Simulation summary

Q: What does r²SCAN give for TiZnSn6 (No. 156)?
A: The conventional cell volume (Z = 10) is 2308 Å³ and the volume per atom is 28.85 Å³.

Q: What does r2SCAN+rVV10 give for YCo2SiAs (No. 42)?
A: The conventional cell volume (Z = 4) is 298.7 Å³.

Q: What does GGA-PBEsol give for In4Ga3PAs6 (No. 160)?
A: The conventional cell volume (hexagonal axes, 42 atoms) is 1090 Å³ and the volume per atom is 25.96 Å³.

Q: What does AM05 give for Sn3O4 (Pbam) (remark: doubtful: it relaxed to a cell whose proportions differ from the given one's by over 8%)?
A: The conventional cell volume is 222.8 Å³ and the number of formula units Z is 2.

Q: What does GGA-PBEsol give for Li2SnF6 (lithium hexafluorostannate) (No. 162)?
A: The conventional cell volume is 97.38 Å³ and the number of formula units Z is 1.

Task: estimate the PET-OMAD-S (machine-learned potential) result for YNbN2 (No. 62).
Answer: conventional cell volume 196.6 Å³, number of atoms in the cell 16 and volume per atom 12.29 Å³

Q: What does r2SCAN+rVV10 give for IrNiSi (No. 131)?
A: The conventional cell volume (Z = 2) is 80.62 Å³ and the volume per atom is 13.44 Å³.

Q: What does r²SCAN give for rutile nickel fluoride (No. 136)?
A: The conventional cell volume (6 atoms) is 66.06 Å³.